According to PET-OMat-S (machine-learned potential), CoNiGe4 (space group R-3m) has a volume of the conventional unit cell (hexagonal axes) of 274.8 Å³, a number of formula units Z of 3 and a volume per atom of 15.27 Å³.

At the MACE-MPA-0 (machine-learned potential) level, Cr3PdN (space group Pm-3m) shows a volume of the conventional unit cell of 56.55 Å³ and a number of atoms in the cell of 5.

At the r2SCAN+U+rVV10 level, Sr4CoSbO8 (space group Cmmm) shows a volume of the conventional unit cell of 390.0 Å³ and a number of formula units Z of 2.

According to MACE-MPA-0 (machine-learned potential), SrYAu2Al2 (space group Pmn21) has a volume of the conventional unit cell of 269.6 Å³ and a number of atoms in the cell of 12.

At the r²SCAN level, lithium selenate (space group P2_1/c) shows a volume of the conventional unit cell of 358.1 Å³, a number of formula units Z of 4 and a volume per atom of 12.79 Å³.

At the r2SCAN+rVV10 level, Ni2VSe4 (space group P-42m) shows a volume of the conventional unit cell (7 atoms) of 156.5 Å³.

According to r2SCAN+U, calcium chromate (space group I4_1/amd) has a volume of the conventional unit cell (24 atoms) of 326.9 Å³.

At the LDA level, CuInSSe (space group I2_12_12_1) shows a volume of the conventional unit cell of 350.4 Å³ and a number of atoms in the cell of 16.

At the OFR2 level, AgAl4 (space group R-3m) shows a volume of the conventional unit cell (hexagonal axes) of 240.5 Å³, a number of formula units Z of 3 and a volume per atom of 16.03 Å³.

At the GGA-PBEsol level, GaAlAsSb (space group Pmm2) shows a volume of the conventional unit cell (4 atoms) of 103.2 Å³.

According to r²SCAN, CoNiZnSi (space group F-43m) (remark: doubtful) has a volume of the conventional unit cell (Z = 4) of 178.3 Å³.

According to PBE0, A15 triniobium aluminide has a volume of the conventional unit cell of 137.1 Å³, a number of atoms in the cell of 8 and a volume per atom of 17.14 Å³.

At the PBEsol+D3(BJ) level, ZrGe3 (space group Cmcm) shows a volume of the conventional unit cell (16 atoms) of 276.7 Å³.

At the GGA-PBEsol level, zinc-blende aluminum arsenide (space group F-43m) shows a volume of the conventional unit cell (8 atoms) of 183.0 Å³ and a volume per atom of 22.87 Å³.

At the r²SCAN level, Sn2Cd2Se3Te (space group C2/m) shows a volume of the conventional unit cell of 422.2 Å³ and a number of atoms in the cell of 16.

According to r²SCAN, B2O3 (space group C2) has a volume of the conventional unit cell of 499.6 Å³ and a number of formula units Z of 8.

At the r²SCAN level, Ba6Rh2Au (space group P-31m) shows a volume of the conventional unit cell of 391.9 Å³ and a number of formula units Z of 1.

According to GGA-PBEsol, Cs4NiAs2Cl12 (space group R-3m) has a volume of the conventional unit cell (hexagonal axes) of 1576 Å³ and a number of atoms in the cell of 57.

At the PET-OMAD-S (machine-learned potential) level, CaPdCuGa (space group R3m) shows a volume of the conventional unit cell (hexagonal axes) of 230.1 Å³ and a number of formula units Z of 3.

At the r²SCAN level, AgPt2O6 (space group P-31m) shows a volume of the conventional unit cell (9 atoms) of 105.9 Å³.

According to GGA-PBE, BiRuAl2O6 (space group R3) has a volume of the conventional unit cell (hexagonal axes) of 324.2 Å³, a number of atoms in the cell of 30 and a volume per atom of 10.81 Å³.

At the GGA-PBEsol level, Y17Zr20N40 (space group R-3m) shows a volume of the conventional unit cell (hexagonal axes, 231 atoms) of 3088 Å³ and a volume per atom of 13.37 Å³.

According to HSE, BaCo2C2 (space group I4/mmm) has a volume of the conventional unit cell of 131.1 Å³, a number of formula units Z of 2 and a volume per atom of 13.11 Å³.

At the HSE level, Ag2SiTe3 (space group Cmc21) shows a volume of the conventional unit cell of 735.6 Å³ and a number of formula units Z of 4.